When the cubic CdS(110)/cubic TiNiSn(110) interface is calculated with r²SCAN+rVV10 with HSE06 band edges, the valence band lineup (CdS measured from TiNiSn) is -1.51 eV and the conduction band lineup (CdS measured from TiNiSn) is 0.00337 eV.
When Fm-3m MgO(100) on P4/nmm AgLaOS(102) is calculated with r²SCAN+rVV10 with HSE06 band edges, the valence band lineup (MgO measured from AgLaOS) is -1.52 eV and the conduction band lineup (MgO measured from AgLaOS) is 2.77 eV.